Simulation summary

r2SCAN meta-GGA predicts that the (110) fcc indium surface (top layer a half layer of In, then In) has a shift of the outer In atoms toward the vacuum, relative to the slab midplane of -0.29 angstrom.
r2SCAN meta-GGA gives Hf$_{3}$Co$_{2}$RhGa$_{3}$ (P$\bar{6}$2m) an antiferromagnetic transition temperature of 307 K, a MFA critical temperature T$_{c}$ of 435 K, a Curie–Weiss temperature of 167 K, a magnon band width of 523 meV, a largest spin-wave velocity of 130 km s⁻¹ and a lowest magnon velocity of 62 km s⁻¹.